LiSr2BiS4 [Imma]
functional: r²SCAN shifted to the HSE06 gap
calculated blueshift of the absorption onset from the bandgap: 0.08 eV
photon energy hν at the 10 per micron onset of direct absorption: 3.48 eV
589 nm absorption coefficient due to k-conserving transitions: 0.00 per μm
η_max of an ideal 0.5 μm thick solar cell (direct transitions only): 6.8 %

Li3NiCo2O6 [C2/m]
functional: r²SCAN+U shifted to the HSE06 gap
calculated blueshift of the absorption onset from the bandgap: 0.19 eV
photon energy hν at the 10 per micron onset of direct absorption: 2.62 eV
589 nm absorption coefficient due to k-conserving transitions: 3.8 per μm
η_max of an ideal 0.5 μm thick solar cell (direct transitions only): 21.1 %

YSc5N6 [C2/m]
functional: r²SCAN shifted to the HSE06 gap
calculated blueshift of the absorption onset from the bandgap: 0.90 eV
photon energy hν at the 10 per micron onset of direct absorption: 1.98 eV
589 nm absorption coefficient due to k-conserving transitions: 15 per μm
η_max of an ideal 0.5 μm thick solar cell (direct transitions only): 10.6 %

RbTl₂NbBr₈ [P2/m, monoclinic]
functional: r²SCAN+rVV10 shifted to the HSE06 gap
calculated blueshift of the absorption onset from the bandgap: 0.10 eV
photon energy hν at the 10 per micron onset of direct absorption: 1.38 eV
η_max of an ideal 0.5 μm thick solar cell (direct transitions only): 29.8 %

Ag2ZrTe3 [C2/m]
functional: r²SCAN+rVV10 shifted to the HSE06 gap
calculated blueshift of the absorption onset from the bandgap: 0.22 eV
photon energy hν at the 10 per micron onset of direct absorption: 1.50 eV
589 nm absorption coefficient due to k-conserving transitions: 24 per μm
η_max of an ideal 0.5 μm thick solar cell (direct transitions only): 24.1 %

MgHgCd₂Se₄ [I4̄2m, tetragonal]
functional: r²SCAN+rVV10 shifted to the HSE06 gap
calculated blueshift of the absorption onset from the bandgap: 0.03 eV
photon energy hν at the 10 per micron onset of direct absorption: 2.83 eV
589 nm absorption coefficient due to k-conserving transitions: 5.5 per μm
η_max of an ideal 0.5 μm thick solar cell (direct transitions only): 29.0 %

Ba₂CaPbSe₄ [P2/m, monoclinic]
functional: r²SCAN shifted to the HSE06 gap + spin-orbit coupling
calculated blueshift of the absorption onset from the bandgap: 0.05 eV
photon energy hν at the 10 per micron onset of direct absorption: 2.98 eV
589 nm absorption coefficient due to k-conserving transitions: 0.00 per μm
η_max of an ideal 0.5 μm thick solar cell (direct transitions only): 11.2 %

SrGeRuO₆ [P3̄1c, trigonal]
functional: r²SCAN shifted to the HSE06 gap
calculated blueshift of the absorption onset from the bandgap: 0.02 eV
photon energy hν at the 10 per micron onset of direct absorption: 1.85 eV
589 nm absorption coefficient due to k-conserving transitions: 8.6 per μm
η_max of an ideal 0.5 μm thick solar cell (direct transitions only): 27.9 %

Cs5P2I [I4/mcm]
functional: r²SCAN+rVV10 shifted to the HSE06 gap
calculated blueshift of the absorption onset from the bandgap: 0.33 eV
photon energy hν at the 10 per micron onset of direct absorption: 1.50 eV
589 nm absorption coefficient due to k-conserving transitions: 6.4 per μm
η_max of an ideal 0.5 μm thick solar cell (direct transitions only): 20.0 %

LiCa₂C₃H [P4/mbm, tetragonal]
functional: r²SCAN shifted to the HSE06 gap
calculated blueshift of the absorption onset from the bandgap: 0.38 eV
photon energy hν at the 10 per micron onset of direct absorption: 2.74 eV
589 nm absorption coefficient due to k-conserving transitions: 0.00 per μm
η_max of an ideal 0.5 μm thick solar cell (direct transitions only): 11.9 %

Ba₄Bi₂O₉ [P1̄, triclinic]
functional: r²SCAN shifted to the HSE06 gap
calculated blueshift of the absorption onset from the bandgap: 0.42 eV
photon energy hν at the 10 per micron onset of direct absorption: 3.00 eV
589 nm absorption coefficient due to k-conserving transitions: 0.00 per μm
η_max of an ideal 0.5 μm thick solar cell (direct transitions only): 8.8 %

BaLaCuSeS₂ [Cmcm, orthorhombic]
functional: r²SCAN+rVV10 shifted to the HSE06 gap
calculated blueshift of the absorption onset from the bandgap: 0.45 eV
photon energy hν at the 10 per micron onset of direct absorption: 3.74 eV
589 nm absorption coefficient due to k-conserving transitions: 0.00 per μm
η_max of an ideal 0.5 μm thick solar cell (direct transitions only): 8.5 %

Cs₃La₂BiSe₆ [C2/m, monoclinic]
functional: r²SCAN shifted to the HSE06 gap + spin-orbit coupling
calculated blueshift of the absorption onset from the bandgap: 0.06 eV
photon energy hν at the 10 per micron onset of direct absorption: 2.75 eV
589 nm absorption coefficient due to k-conserving transitions: 0.00 per μm
η_max of an ideal 0.5 μm thick solar cell (direct transitions only): 7.9 %

Na₃Er₃ZrS₈ [R3̄m, rhombohedral]
functional: r²SCAN shifted to the HSE06 gap
remark: 4f levels left out
calculated blueshift of the absorption onset from the bandgap: 0.17 eV
photon energy hν at the 10 per micron onset of direct absorption: 3.53 eV
589 nm absorption coefficient due to k-conserving transitions: 0.00 per μm
η_max of an ideal 0.5 μm thick solar cell (direct transitions only): 5.5 %

K₃HfS₃ [C2/m, monoclinic]
functional: r²SCAN+rVV10 shifted to the HSE06 gap
calculated blueshift of the absorption onset from the bandgap: 0.22 eV
photon energy hν at the 10 per micron onset of direct absorption: 1.21 eV
η_max of an ideal 0.5 μm thick solar cell (direct transitions only): 21.8 %

CaLaPuN₃ [P2₁/m, monoclinic]
functional: r²SCAN shifted to the HSE06 gap
calculated blueshift of the absorption onset from the bandgap: 0.01 eV
photon energy hν at the 10 per micron onset of direct absorption: 2.03 eV
589 nm absorption coefficient due to k-conserving transitions: 17 per μm
η_max of an ideal 0.5 μm thick solar cell (direct transitions only): 32.8 %

BaYFe2O5 [Pmma]
functional: r²SCAN+U shifted to the HSE06 gap
calculated blueshift of the absorption onset from the bandgap: 0.40 eV
photon energy hν at the 10 per micron onset of direct absorption: 3.25 eV
589 nm absorption coefficient due to k-conserving transitions: 0.13 per μm
η_max of an ideal 0.5 μm thick solar cell (direct transitions only): 7.9 %

CuMn2O6 [P-31m]
functional: r²SCAN+U+rVV10 shifted to the HSE06 gap
calculated blueshift of the absorption onset from the bandgap: 0.19 eV
photon energy hν at the 10 per micron onset of direct absorption: 1.72 eV
589 nm absorption coefficient due to k-conserving transitions: 13 per μm
η_max of an ideal 0.5 μm thick solar cell (direct transitions only): 27.2 %

LuBi₂O₄I [P4/mmm, tetragonal]
functional: r²SCAN shifted to the HSE06 gap
calculated blueshift of the absorption onset from the bandgap: 0.56 eV
photon energy hν at the 10 per micron onset of direct absorption: 3.60 eV
589 nm absorption coefficient due to k-conserving transitions: 0.00 per μm
η_max of an ideal 0.5 μm thick solar cell (direct transitions only): 5.6 %

SrRuO₄ [I4₁/a, tetragonal]
functional: r²SCAN shifted to the HSE06 gap
calculated blueshift of the absorption onset from the bandgap: 0.28 eV
photon energy hν at the 10 per micron onset of direct absorption: 2.69 eV
589 nm absorption coefficient due to k-conserving transitions: 0.00 per μm
η_max of an ideal 0.5 μm thick solar cell (direct transitions only): 12.1 %

TlGa₂Cl₈ [C2/m, monoclinic]
functional: r²SCAN+rVV10 shifted to the HSE06 gap
calculated blueshift of the absorption onset from the bandgap: 0.05 eV
photon energy hν at the 10 per micron onset of direct absorption: 0.96 eV
589 nm absorption coefficient due to k-conserving transitions: 0.30 per μm
η_max of an ideal 0.5 μm thick solar cell (direct transitions only): 12.6 %

AgCrSnS₄ [Imma, orthorhombic]
functional: r²SCAN shifted to the HSE06 gap
calculated blueshift of the absorption onset from the bandgap: 0.06 eV
photon energy hν at the 10 per micron onset of direct absorption: 2.42 eV
589 nm absorption coefficient due to k-conserving transitions: 3.6 per μm
η_max of an ideal 0.5 μm thick solar cell (direct transitions only): 30.3 %

Ca₄PbSn [P4/mmm, tetragonal]
functional: r²SCAN shifted to the HSE06 gap + spin-orbit coupling
calculated blueshift of the absorption onset from the bandgap: 0.28 eV
photon energy hν at the 10 per micron onset of direct absorption: 1.46 eV
589 nm absorption coefficient due to k-conserving transitions: 27 per μm
η_max of an ideal 0.5 μm thick solar cell (direct transitions only): 18.1 %

smithite (AgAsS₂)
functional: r²SCAN shifted to the HSE06 gap
calculated blueshift of the absorption onset from the bandgap: 0.10 eV
photon energy hν at the 10 per micron onset of direct absorption: 2.83 eV
589 nm absorption coefficient due to k-conserving transitions: 0.00 per μm
η_max of an ideal 0.5 μm thick solar cell (direct transitions only): 11.6 %